First-principles data

LaGaGe₂ in P4/mmm / DFT-r2SCAN / lanthanum 5d density of states at the Fermi energy per eV per lanthanum atom 0.28 / lanthanum 4f density of states at the Fermi energy per eV per lanthanum atom 0.13 / gallium 4s density of states at the Fermi energy per eV per gallium atom 0.098 / gallium 4p density of states at the Fermi energy per eV per gallium atom 0.19 / germanium 4s density of states at the Fermi energy per eV per germanium atom 0.033 / germanium 4p density of states at the Fermi energy per eV per germanium atom 0.37
Sr₅MgIn₄ in P4/mmm / DFT-r2SCAN / strontium 4d density of states at the Fermi energy per eV per strontium atom 0.48 / indium 5s density of states at the Fermi energy per eV per indium atom 0.039 / indium 5p density of states at the Fermi energy per eV per indium atom 0.63